First-principles data

PtTe2Cl6 [P-1] was studied in r2SCAN+D4, where its energy of formation equals -0.67 eV/atom.
TiSiC2 [P3m1] was studied in PBE (remark: doubtful: it includes the strain energy of another functional's geometry), where its energy of formation equals -0.14 eV/atom.
Fe5Ba2O10 [R-3m] was studied in r2SCAN, where its energy of formation equals -1.95 eV/atom.
Within r2SCAN+rVV10, SnInNa2 [Pmmm] is found to have an energy of formation of -0.19 eV/atom.
Rb6Po2S [P-3m1] was studied in r2SCAN+rVV10, where its energy of formation equals -1.09 eV/atom.
AlPt2Fe2 [I4/mmm] was studied in r2SCAN, where its energy of formation equals -0.54 eV/atom.
Within PBE, Cd3Mn5O12 [P1] is found to have an energy of formation of -1.48 eV/atom.
KRu2Ge2 [I4/mmm] was studied in r2SCAN, where its energy of formation equals -0.13 eV/atom.